Formula & Symmetry & Case & Theory & Remark & Result \\
\hline
Sn$_{2}$ZnNi$_{4}$Y & R-3m & - & r2SCAN & - & mean Bader effective charge Q$_{B}$ of Y 1.69 e; mean Bader effective charge Q$_{B}$ of Ni -0.53 e; mean Bader effective charge Q$_{B}$ of Zn 0.26 e; mean Bader effective charge Q$_{B}$ of Sn 0.08 e \\
C$_{7}$H$_{6}$N$_{6}$O$_{2}$ & P-1 & - & HSE06 & - & calculated VBM–CBM gap 3.0 eV \\
chalcopyrite CdSiAs$_{2}$ & I-42d & shear strain of +4.5% between the [110] and [001] directions & B3LYP+SOC & without LO-TO splitting & top zone-centre optical mode 377 cm⁻¹ \\
Cr$_{5}$O$_{10}$P$_{2}$ & P-1 & - & r²SCAN+U & - & elastic stiffness C24 37.5 GPa; elastic stiffness C25 -16.5 GPa; elastic stiffness C26 60.5 GPa; elastic stiffness C34 22.5 GPa; elastic stiffness C35 -53.4 GPa; elastic stiffness C36 4.7 GPa \\
Co2TiSn & P63/mmc & - & r2SCAN & - & resistivity × MFP, worst axis 52.0 ×10⁻¹⁶ Ω m²; transport spin polarisation 100 % \\
Li3PdSc3O8 & R-3m & - & r2SCAN & - & average Bader volume per Li atom 3.2 Å^3; average Bader volume per Pd atom 10.9 Å^3; average Bader volume per Sc atom 8.3 Å^3; average Bader volume per O atom 14.3 Å^3 \\
MoBeO$_{4}$ & I-4 & - & r2SCAN & - & total magnetic moment per atom 0.0 μB per atom \\
ZnEu$_{2}$P$_{2}$ & Cmc2$_{1}$ & - & r2SCAN & - & mean Bader effective charge Q$_{B}$ of Eu 1.35 e; mean Bader effective charge Q$_{B}$ of Zn 0.41 e; mean Bader effective charge Q$_{B}$ of P -1.55 e \\